First-principles data

At the r2SCAN+rVV10 level, Hf4SnS4Se6 (P3m1) (+1% uniaxial strain along [1-100]) shows a cell length a of 3.740 Å, a length of lattice vector c of 30.41 Å, a mass per unit volume of 6.506 g/cm^3, a mean nearest-neighbor separation of 2.615 Å, a shortest bond length from Hf to its first coordination sphere of 2.545 Å and a distance from hafnium to the furthest atom in its first coordination sphere of 2.681 Å.
According to r2SCAN+U, Co3B7O13Cl (R3c) has a volume of 9.2 Å³/atom.
According to r2SCAN shifted to the HSE06 gap, SrThF6 (Fm-3m) has a direct absorption onset at α = 10 μm⁻¹ of 9.64 eV, an α at 589 nm (direct transitions only) of 0.00 per μm and an ideal solar cell efficiency for a 0.5 μm thick absorber with direct absorption only of 0.0 %.
According to HSE06 hybrid DFT, Ba5AuZn4 (P4/mmm) (under uniaxial strain of -0.75% in the [100] direction) has an average DOS within approximately ±0.2 eV of the Fermi level of 0.797 states/eV per atom, a strain energy E_s of 0.172 meV atom⁻¹ and a σ_uniaxial (tensile > 0) of -0.274 GPa.
According to HSE06 hybrid DFT, inverse spinel cobalt orthotitanate (Imma) has an optical dielectric constant of 4.89, a refractive index (RI) of 2.21, a double refraction of 0.145, a R (below E_g) of 0.142 and an electronic polarizability α_e of 10.2 Å³ per formula unit.
At the HSE06 hybrid DFT level, MgCdS2 (I-42d) shows a theoretical minimum direct band gap of 3.27 eV and a theoretical band gap with SOC of 3.25 eV.
According to MACE-MPA-0 (machine-learned potential), Fe5B2Ga (I4/mcm) has an E_form of -0.23 eV/atom.
At the r2SCAN meta-GGA level, Sr_Mo in MoIr3 (P6_3/mmc) (1 out of 6) shows an average DOS within approximately ±0.4 eV of the Fermi level of 0.524 states/eV per atom.